Within r²SCAN, TbInTa2O8 (P2) is found to have a volume of the unit cell of 149.4 Å³ and a number of atoms in the cell of 12.

Au4Hf4Re3Ta6Ti2 (Cmmm, orthorhombic) was studied in GGA-PBEsol, where its volume of the unit cell equals 1330 Å³ and its number of atoms in the cell equals 76.

Br4CuNi (P2_1, monoclinic) was studied in r2SCAN+U+rVV10, where its volume of the unit cell equals 287.3 Å³, its number of formula units Z equals 2 and its volume per atom equals 23.94 Å³.

Within GGA-PBE, Li6S2Se (P-62m, hexagonal) is found to have a volume of the unit cell (Z = 1) of 136.4 Å³.

Within HSE12, BaPt3 (R-3m, rhombohedral) is found to have a volume of the unit cell (hexagonal axes) of 294.2 Å³ and a number of atoms in the cell of 12.

Within GGA-PBE, HfTa (Cmmm) is found to have a volume of the unit cell (4 atoms) of 79.88 Å³ and a volume per atom of 19.97 Å³.

Within r2SCAN+rVV10, C13H16O2 (C2, monoclinic) is found to have a volume of the unit cell (Z = 4) of 1073 Å³.

O5Ti3 (P-1, triclinic) was studied in r2SCAN+U, where its volume of the unit cell equals 174.9 Å³ and its number of atoms in the cell equals 16.

NbS5Ta (P4/nmm, tetragonal) was studied in MACE-MPA-0 (machine-learned potential) (remark: doubtful: it relaxed to a cell whose proportions differ from the given one's by over 8%), where its volume of the unit cell equals 383.3 Å³, its number of atoms in the cell equals 14 and its volume per atom equals 27.38 Å³.

GeIn4S3 (I4/mmm, tetragonal) was studied in GGA-PBEsol, where its volume of the unit cell (16 atoms) equals 346.1 Å³.

Within PBE+D3(BJ), ReVS2Se2 (P3m1) is found to have a volume of the unit cell (6 atoms) of 104.6 Å³.

IrMnSi2 (C2/m, monoclinic) was studied in r²SCAN, where its volume of the unit cell equals 94.76 Å³ and its number of formula units Z equals 2.

Within r²SCAN, CHf2Pb MAX phase is found to have a volume of the unit cell (8 atoms) of 143.6 Å³.

Within MACE-MPA-0+D3(BJ) (machine-learned potential), Si3GeO8 (P3m1) is found to have a volume of the unit cell (12 atoms) of 217.3 Å³ and a volume per atom of 18.11 Å³.

B2Ni4U (P4_2/mnm, tetragonal) was studied in r²SCAN, where its volume of the unit cell equals 152.0 Å³ and its number of formula units Z equals 2.

Within LDA, C2HfTi3 (Pm, monoclinic) is found to have a volume of the unit cell of 79.91 Å³ and a number of formula units Z of 1.

FeRhIr3 (P-1) was studied in r²SCAN, where its volume of the unit cell equals 138.0 Å³, its number of formula units Z equals 2 and its volume per atom equals 13.80 Å³.

Within r²SCAN, AlIr4Sc3 (Pmmm, orthorhombic) is found to have a volume of the unit cell (Z = 1) of 126.0 Å³.

Within PBE+U, CoFe3O16Sb8 (C222, orthorhombic) is found to have a volume of the unit cell of 923.4 Å³ and a number of atoms in the cell of 56.

Within PET-MAD-S 1.6 (machine-learned potential), AgAu2 (I4/mmm, tetragonal) is found to have a volume of the unit cell (6 atoms) of 106.0 Å³.

SrPbTe2 (P-31m) was studied in GGA-PBEsol, where its volume of the unit cell (12 atoms) equals 423.6 Å³ and its volume per atom equals 35.30 Å³.

Within r2SCAN+rVV10, Pb2Rb2STe2 (C2/m, monoclinic) is found to have a volume of the unit cell (14 atoms) of 560.4 Å³.

Within GGA-PBE, ordered Ga0.75Al0.25As0.5Sb0.5 (Pmm2, orthorhombic) is found to have a volume of the unit cell (8 atoms) of 214.9 Å³.

Within r2SCAN+rVV10, F7PbRb3 (Cm, monoclinic) is found to have a volume of the unit cell (22 atoms) of 424.8 Å³.

Ba2Tl3Ga (P21/m) was studied in r²SCAN, where its volume of the unit cell (12 atoms) equals 386.4 Å³.

Ca2PbSb2 (Immm, orthorhombic) was studied in r2SCAN+SOC, where its volume of the unit cell (10 atoms) equals 303.1 Å³ and its volume per atom equals 30.31 Å³.

Cd3Hg3SSe2Te3 (Cm, monoclinic) was studied in PET-OMAD-S (machine-learned potential), where its volume of the unit cell equals 736.8 Å³ and its number of atoms in the cell equals 24.

HNSn2Sr6 (Fm-3m, cubic) was studied in GGA-PBE, where its volume of the unit cell (Z = 4) equals 1167 Å³.

HfPtZn (P2_1/m, monoclinic) was studied in MACE-MPA-0 (machine-learned potential), where its volume of the unit cell (6 atoms) equals 103.2 Å³.

GeO6Si2 (C2, monoclinic) was studied in RPBE, where its volume of the unit cell equals 243.9 Å³ and its number of atoms in the cell equals 18.

Within r²SCAN, O16Sn11Sr4Tc (Pm, monoclinic) is found to have a volume of the unit cell (32 atoms) of 593.3 Å³.

Hf2Sb4Ta3 (Cm, monoclinic) was studied in r²SCAN, where its volume of the unit cell (18 atoms) equals 399.7 Å³ and its volume per atom equals 22.21 Å³.